First-principles data

r²SCAN gives CuO₆V₂ [C2/c] an energy above hull of 7 meV/atom, a cohesive energy of 5.48 eV/atom and a density of 3.70 g/cm³.

r2SCAN+D3(BJ) gives Sc_Mo (next to 3 S and 3 Se) in ordered MoVS₂.₅Se₁.₅ [P1] (1 in 4) a spin polarisation near the Fermi level of 3.53 %, a net spin moment of the cell of 4.119 μB and a largest spin moment on one atom of 0.878 μB.

r2SCAN+rVV10 gives Ca2AgSbSe4 [P2/m] a mean Bader charge (Ag) of 0.41 e, a mean Bader charge (Ca) of 1.48 e, a mean Bader charge (Sb) of 1.12 e and a mean Bader charge (Se) of -1.12 e.

r²SCAN gives the Heusler Au₂InSm (100) surface (SmIn termination above 2 Au) a work function of 3.39 eV.